DFT results

Mg4PdSn in I422 (cell parameters taken from Mg4PdAl) was studied in DFT (PBEsol), where its lowest zone-center optical phonon frequency (negative if imaginary) equals 84.60 1/cm. CaMgS2 in Cmcm was studied in DFT (PBEsol), where its lowest zone-center optical phonon frequency (negative if imaginary) equals 82.70 1/cm, its relative permittivity ε_r (electronic contribution, averaged over directions) equals 4.971 and its polarization-averaged long-wavelength refractive index equals 2.230. ZrSe2 in Pbca was studied in MACE-MPA-0 (machine-learned potential), where its lowest zone-center optical phonon frequency (negative if imaginary) equals 48.90 1/cm. MgBiS2I in C2/m was studied in hybrid DFT (HSE06), where its lowest zone-center optical phonon frequency (negative if imaginary) equals 30.31 1/cm. Within DFT (PBEsol), ordered Ti3Ge0.5Si0.5 in P-6m2 is found to have a lowest zone-center optical phonon frequency (negative if imaginary) of 69.24 1/cm. Within DFT (PBEsol), ordered MgSe0.5Te0.5 in R-3m is found to have a lowest zone-center optical phonon frequency (negative if imaginary) of 78.44 1/cm. SrCdSn in P63mc was studied in WC, where its lowest zone-center optical phonon frequency (negative if imaginary) equals 72.28 1/cm. Within WC, CaLiBi in I4/mmm is found to have a lowest zone-center optical phonon frequency (negative if imaginary) of 49.77 1/cm. Within DFT (r2SCAN), ordered AuAlSe1.5Te0.5 in C2 (pressure: 4 GPa) is found to have a lowest zone-center optical phonon frequency (negative if imaginary) of 39.87 1/cm, a relative permittivity ε_r (electronic contribution, averaged over directions) of 9.042 and a polarization-averaged long-wavelength refractive index of 3.007. Within SevenNet-0 (machine-learned potential), BaVNiAs2 in I-4m2 (cell parameters taken from BaVNiP2) is found to have a lowest zone-center optical phonon frequency (negative if imaginary) of 89.28 1/cm. Cs2KRhCl6 in Fm-3m was studied in DFT (r2SCAN), where its lowest zone-center optical phonon frequency (negative if imaginary) equals 34.21 1/cm, its relative permittivity ε_r (electronic contribution, averaged over directions) equals 2.962, its polarization-averaged long-wavelength refractive index equals 1.721 and its birefringence (n_e − n_o) equals 0.000. Ba2Cu2MnO2Se2 in I4/mmm was studied in DFT (r2SCAN), where its lowest zone-center optical phonon frequency (negative if imaginary) equals 20.28 1/cm.